First-principles data

According to r2SCAN+U, neodymium iron borate in R32, No. 155 has a volume of the conventional unit cell (hexagonal axes) of 612.0 Å³ and a number of atoms in the cell of 60.
According to PET-MAD-S 1.6 (machine-learned potential), γ-tungsten oxide (W₁₈O₄₉) has a unit-cell volume of 880.1 Å³ and a number of atoms in the cell of 67.
At the rev-vdW-DF2 level, diarsenic trisulfide in C2/m, No. 12 shows a cell volume (Z = 4) of 425.8 Å³ and a volume per atom of 21.29 Å³.
At the BEEF-vdW level, Hg2Zn2SeTe3 in P-4m2 shows a unit-cell volume of 258.9 Å³ and a number of formula units Z of 1.
At the DFT (LDA) level, Sn2TiSe4Te2 in C2/m shows a unit-cell volume of 454.7 Å³ and a number of formula units Z of 2.
According to PBEsol+D3(BJ), AlGa₃Sb₄ in Cm, No. 8 has a volume of the unit cell of 452.5 Å³ and a number of formula units Z of 2.
According to HSEsol, Cd₂InMg₆Se₉ in P1, No. 1 has a unit cell volume of 954.0 Å³ and a number of formula units Z of 2.
According to DFT-r2SCAN, lithium magnesium borate in C2/c, No. 15 has a unit cell volume of 452.6 Å³ and a number of atoms in the cell of 48.
According to PET-OMat-S (machine-learned potential), ordered In₀.₈Ga₀.₂N in I4̄, No. 82 has a unit cell volume of 302.6 Å³, a number of atoms in the cell of 20 and a volume per atom of 15.13 Å³.
At the r2SCAN+rVV10 level, Na₂Te₆Ti₂U in C2/m, No. 12 shows a volume of the conventional unit cell (22 atoms) of 661.8 Å³.
According to DFT-PBEsol, W2Si in I4/mcm has a unit cell volume (Z = 4) of 172.0 Å³.
At the DFT-PBEsol level, GePt₂Se₂Sn in P2₁, No. 4 shows a unit-cell volume of 232.8 Å³, a number of formula units Z of 2 and a volume per atom of 19.40 Å³.
At the DFT-r2SCAN level, KMnCl3 in P4/mbm (remark: not the ground state) shows a conventional cell volume of 247.6 Å³ and a number of formula units Z of 2.
According to DFT-PBE, CeCu2Si2 in I4/mmm has a cell volume V of 164.0 Å³, a number of atoms in the cell of 10 and a volume per atom of 16.40 Å³.
At the PBE+D3(BJ) level, MgCdZn6S8 in P-42m shows a unit cell volume (16 atoms) of 333.3 Å³.
At the DFT-PBEsol level, Mg₂PtSrZn in I4mm, No. 107 shows a unit cell volume of 224.0 Å³ and a number of formula units Z of 2.
According to DFT-r2SCAN, CsLiTeCl6 in P312 has a cell volume V of 302.4 Å³ and a number of atoms in the cell of 9.
According to DFT-PBEsol, SiGe in P63/mmc has a unit cell volume of 171.2 Å³, a number of atoms in the cell of 8 and a volume per atom of 21.41 Å³.
At the PET-MAD-S 1.6 (machine-learned potential) level, AuBaZn₃ in I4mm, No. 107 shows a volume of the conventional unit cell (Z = 2) of 222.9 Å³ and a volume per atom of 22.29 Å³.
According to DFT-r2SCAN, RbPt4Si3 in P4/mmm has a cell volume V (8 atoms) of 160.9 Å³.
At the SevenNet-l3i5 (machine-learned potential) level, GaMg₄Sn in P4/mmm, No. 123 shows a cell volume V of 147.8 Å³, a number of formula units Z of 1 and a volume per atom of 24.64 Å³.
According to MACE-MPA-0 (machine-learned potential), InMn₃Ti₆Tl₂ in Cmmm, No. 65 has a cell volume of 396.3 Å³ and a number of atoms in the cell of 24.
According to MACE-MPA-0 (machine-learned potential), NbO₆Sr₂Zr in Pmm2, No. 25 has a unit cell volume (Z = 1) of 142.4 Å³.
At the DFT-PBEsol level, ClIRb in P1̄, No. 2 shows a cell volume of 239.0 Å³ and a number of atoms in the cell of 6.